tetragonal NdAg2Ge2 (space group I4/mmm, #139); r²SCAN (remark: metallic, and in good metals electrons carry most of the heat); B/G: 1.90; longitudinal acoustic velocity: 4.32 km/s; transverse sound velocity: 2.40 km/s; average sound speed v_avg: 2.68 km/s; Debye temperature (Θ_D): 292 K; minimum lattice thermal conductivity: 0.68 W/(m·K)